DFT results

trigonal Ti2W7 in P-3m1 | MACE-MPA-0 (machine-learned potential) | lowest optical phonon at the zone centre (negative if imaginary): 103.7 cm⁻¹
Nb3PoCl7 in P63mc | r²SCAN+rVV10 | energy above hull: 18 meV/atom | cohesive energy: 4.38 eV/atom | density: 4.36 g/cm³ | formation energy with spin-orbit coupling: -1.466 eV/atom